r2SCAN+rVV10 predicts that InZr4Te8 (space group R-3m) has a perceptual lightness L* of 64, a redness (a*) of 10, a CIELAB b* of 7 and a C*ab of 12. r²SCAN predicts that Zn4Y2CaSi4 (space group No. 71) has a perceptual lightness L* of 75, a redness (a*) of -1, a CIELAB b* of 1 and a C*ab of 2. r²SCAN gives Mo4Zr (space group No. 87) a perceptual lightness L* of 81, a redness (a*) of 1, a CIELAB b* of 1 and a C*ab of 1. r²SCAN predicts that IrRhLa2 (space group No. 38) has a perceptual lightness L* of 82, a redness (a*) of -2, a CIELAB b* of 2 and a C*ab of 3. r²SCAN predicts that Al6Co5Li (space group No. 65) has a perceptual lightness L* of 73, a redness (a*) of 4, a CIELAB b* of 12 and a C*ab of 13. r²SCAN predicts that AlAuCuZr (space group No. 187) has a perceptual lightness L* of 76, a redness (a*) of -2, a CIELAB b* of 1 and a C*ab of 2. r²SCAN predicts that Zn8MgSc3 (space group No. 156) has a perceptual lightness L* of 82, a redness (a*) of 0.00, a CIELAB b* of 8 and a C*ab of 8. r²SCAN gives AuCaBa2O6 (space group No. 225) a perceptual lightness L* of 45, a redness (a*) of -4, a CIELAB b* of -6 and a C*ab of 7. r²SCAN predicts that Au2Ni (space group No. 139) has a perceptual lightness L* of 84, a redness (a*) of 1, a CIELAB b* of 6 and a C*ab of 7. r²SCAN gives Fe2RhGa (space group F-43m) a perceptual lightness L* of 80, a redness (a*) of 2, a CIELAB b* of 8 and a C*ab of 8. r²SCAN predicts that Zn4Rh2Ba3 (space group No. 12) has a perceptual lightness L* of 79, a redness (a*) of 0.00, a CIELAB b* of 0.00 and a C*ab of 0.00. r²SCAN predicts that AlAu3Cu2 (space group No. 65) has a perceptual lightness L* of 85, a redness (a*) of 8, a CIELAB b* of 14 and a C*ab of 16.